First-principles data

compound	space group	theory	remark	magnetic moment [μB/formula unit]
cubic Na3PSe4	I-43m	r2SCAN	-	0.00
tetragonal F7 H2 K3 Mg3	P4/mmm, no. 123	HSE06	-	0.00
La3Au3Sb4	I-43d	r2SCAN	-	0.00
trigonal Mn3 Se1 Te3 Zn1	P3m1, no. 156	HSE06	another spin order may be lower	15.00
rhombohedral F6 Li1 Lu1 Rb2	R3̄m, no. 166	HSE06	-	0.00
orthorhombic F3 Sn1 Tl1	Cmcm, no. 63	r²SCAN+rVV10	-	0.00
cubic As1 Mg1 Pd1	F4̄3m, no. 216	PBEsol	-	0.00
tetragonal Ag1 Nd5 Te4	I4/m, no. 87	r2SCAN	4f moments left out	0.00